Calculated properties

Within r²SCAN, IrCoPtAl in P4mm, tetragonal is found to have a cell volume V (Z = 1) of 54.20 Å³.
Within r2SCAN+U+rVV10, FeTiSnO6 in P-421m is found to have a cell volume V (Z = 8) of 778.3 Å³.
Within PBEsol, V₂N in I4₁/amd, tetragonal is found to have a cell volume V of 125.0 Å³ and a number of formula units Z of 4.
Within PBEsol0, isokite (CaMgPO₄F) is found to have a cell volume V of 356.8 Å³ and a number of atoms in the cell of 32.
NaAsSe2 in P2/c was studied in r²SCAN, where its cell volume V (Z = 2) equals 196.0 Å³ and its volume per atom equals 24.50 Å³.
NaMo₃Te₃ in P6₃/m, hexagonal was studied in r2SCAN+rVV10, where its cell volume V equals 340.9 Å³ and its number of formula units Z equals 2.
HgGaIO₆ in P312, trigonal was studied in r2SCAN+rVV10, where its cell volume V equals 111.4 Å³ and its number of formula units Z equals 1.
Cu₂ZnI₄ in I4̄, tetragonal was studied in r²SCAN, where its cell volume V (14 atoms) equals 437.2 Å³.
Within PBEsol, Al₅As₃Sb₂ in Imm2, orthorhombic is found to have a cell volume V of 506.3 Å³, a number of atoms in the cell of 20 and a volume per atom of 25.31 Å³.
FePd₃ in I4/mmm, tetragonal was studied in MEAM (force field), where its cell volume V equals 113.9 Å³ and its number of formula units Z equals 2.
Within r2SCAN+rVV10, C₁₈H₃₂Cl₂N₂O₄ in P1̄, triclinic is found to have a cell volume V of 492.4 Å³ and a number of formula units Z of 1.
Within r²SCAN, Ba2CrOsO6 in P-6m2 is found to have a cell volume V (20 atoms) of 269.0 Å³.
Within OFR2, cementite (Fe3C) in Pnma is found to have a cell volume V (16 atoms) of 148.6 Å³.
BiSbIn₆S₁₂ in Pm, monoclinic was studied in PBEsol, where its cell volume V (Z = 1) equals 457.6 Å³.
Pb4Se3Te in R-3m was studied in PET-MAD-S 1.6 (machine-learned potential), where its cell volume V (hexagonal axes) equals 743.4 Å³, its number of formula units Z equals 3 and its volume per atom equals 30.97 Å³.
Within LDA, Sb₃O₄Br in P4/mmm, tetragonal is found to have a cell volume V (8 atoms) of 126.5 Å³.
Within LDA, BeZn₂CdTe₄ in P4̄2m, tetragonal is found to have a cell volume V of 216.4 Å³ and a number of formula units Z of 1.
chalcopyrite AgAlSe₂ was studied in r²SCAN, where its cell volume V equals 393.1 Å³, its number of formula units Z equals 4 and its volume per atom equals 24.57 Å³.
Ag2Se in P-3m1 was studied in r2SCAN+D4, where its cell volume V (Z = 4) equals 251.8 Å³ and its volume per atom equals 20.98 Å³.
Within SCAN, spinel ZnCr₂Se₄ is found to have a cell volume V of 1159 Å³ and a number of formula units Z of 8.
NaBrCl₂ in R3̄m, rhombohedral was studied in HISS (remark: doubtful: it relaxed to a cell whose proportions differ from the given one's by over 8%), where its cell volume V (hexagonal axes, Z = 3) equals 323.7 Å³.
TiGe2O6 in P42/mnm was studied in r²SCAN, where its cell volume V equals 174.4 Å³ and its number of atoms in the cell equals 18.
Ga₃NP₂ in P3m1, trigonal was studied in PBE, where its cell volume V (Z = 1) equals 108.8 Å³.
Within r²SCAN, Y₄SiGeS₂ in I4̄m2, tetragonal is found to have a cell volume V of 374.1 Å³ and a number of formula units Z of 2.